Task: estimate the r2SCAN meta-GGA result for alpha-BaHfP2O8.
Answer: volume of the conventional unit cell 358.1 Å³ and number of formula units Z 2

Task: estimate the r2SCAN+D3(BJ) result for rhombohedral VSnS4 (space group R3m).
Answer: unit cell volume (hexagonal axes, 18 atoms) 359.4 Å³

Task: estimate the PET-OMat-S (machine-learned potential) result for monoclinic NiZn5O6 (space group C2/m).
Answer: unit cell volume 241.7 Å³ and number of atoms in the cell 24

Task: estimate the DFT (PBEsol) result for trigonal Ti2S (space group P-3m1).
Answer: volume of the conventional unit cell 47.00 Å³ and number of atoms in the cell 3